r2SCAN+rVV10 gives K2TlYCl6 (P2_1/c) an E_f of -2.27 eV atom⁻¹. r2SCAN gives AgMoO3 (R-3c) an E_f of -1.51 eV atom⁻¹. PET-OMat-S (machine-learned potential) gives Ta2In (I4/mmm) an E_f of 0.12 eV atom⁻¹. r2SCAN gives Sr2CuZnGa2 (Ibam) an E_f of -0.35 eV atom⁻¹. r2SCAN+rVV10 gives Cs2SCl6 (Fm-3m) an E_f of -1.31 eV atom⁻¹. r2SCAN+U+rVV10 gives Bi2NiF8 (C2/m) an E_f of -2.44 eV atom⁻¹. PET-OMat-S (machine-learned potential) predicts that BaCuSi2 (Cmcm) has an E_f of -0.25 eV atom⁻¹. PET-MAD-S 1.6 (machine-learned potential) predicts that InLa2 (Cmcm) (remark: doubtful: it relaxed to a cell whose proportions differ from the given one's by over 8%) has an E_f of -0.46 eV atom⁻¹. r2SCAN predicts that orthorhombic Ca2Sn has an E_f of -0.77 eV atom⁻¹. r2SCAN+U predicts that Mg3Fe3(AsO4)4 (P2_1/c) has an E_f of -1.90 eV atom⁻¹. SCAN predicts that Ba2OTe (P4/nmm) (remark: doubtful: it includes the strain energy of another functional's geometry) has an E_f of -2.49 eV atom⁻¹. r2SCAN+rVV10 gives GeSeS (Pmm2) an E_f of -0.30 eV atom⁻¹.